DFT results

PET-OMat-S (machine-learned potential) predicts that CaCdAl8O14 (C2) (+1.5% uniaxial strain along [010], other dimensions held) has a strain energy E_s of 1.853 meV per atom and an applied uniaxial stress (σ > 0 for tension) of 3.109 GPa.
DFT-r2SCAN predicts that PtCoO2 (R-3m) (+1.2% biaxial strain in the (0001) plane) (remark: doubtful: the average over energy may be far from the value at the Fermi level itself, and can even change the other way) has a DOS within ~0.2 eV of E_F of 0.103 states/eV per atom.
SevenNet-0 (machine-learned potential) gives Nb-site Hf (next to 3 S and 3 Se) in Li2Nb2Se3S (P3m1, #156) (sublattice concentration 1/8) a ΔE_sub of -0.7 eV.
DFT-r2SCAN predicts that intermetallic NbCoAl2 (P4/mmm, #123) has a largest spin magnetic moment in an atom-centered sphere of 0.80 μ_B.